LaY₂GaO₆ in Cm / r2SCAN / unit-cell volume: 564.8 Å³ / number of formula units Z: 4 / volume per atom: 14.12 Å³
HfIr₂B₂ in Cc / r2SCAN / unit-cell volume: 239.4 Å³ / number of formula units Z: 4
ZnCdO2 in P4/mmm / MACE-MPA-0 (machine-learned potential) / unit-cell volume: 48.23 Å³ / number of atoms in the cell: 4 / volume per atom: 12.06 Å³
Al₂Mo₂O₈(AsO₄) in C2/c / r2SCAN+U / unit-cell volume: 1053 Å³ / number of atoms in the cell: 68
ZrTiNbSb in I4/mmm / r2SCAN+D3(BJ)-ATM / unit-cell volume: 310.8 Å³ / number of atoms in the cell: 16 / volume per atom: 19.42 Å³
CuInZr₂S₆ in P1̄ / r2SCAN+rVV10 / unit-cell volume: 431.2 Å³ / number of atoms in the cell: 20
TaW₂C₂ in C2/m / PBEsol / unit-cell volume (10 atoms): 117.6 Å³
FrAcO₂ in P6₃/mmc / r2SCAN / unit-cell volume (8 atoms): 188.2 Å³
Sr2CuO4 in I4/mmm / PET-MAD-S 1.6 (machine-learned potential) / unit-cell volume (Z = 2): 182.0 Å³
MgCu₂SiS₂Se₂ in Fmm2 / SevenNet-0 (machine-learned potential) / unit-cell volume: 660.5 Å³ / number of atoms in the cell: 32
Na₂V₄O₉ in P4/n / r2SCAN+U+rVV10 / unit-cell volume: 386.7 Å³ / number of formula units Z: 2
MgZn₂SSe₂ in I4̄m2 / PBEsol / unit-cell volume: 269.0 Å³ / number of atoms in the cell: 12